First-principles data

PBEsol gives ZnCd3S4 in P-43m a unit cell volume of 185.2 Å³, a number of formula units Z of 1 and a volume per atom of 23.15 Å³.